{"formula": "Sr4BaO5", "sg": "I4/m", "xc": "r²SCAN", "cell volume [Å³]": 361.6, "number of atoms in the cell": 20}
{"formula": "cubic zirconium(IV) nitride", "xc": "vdW-DF-cx", "cell volume [Å³]": 303.8, "number of formula units Z": 4}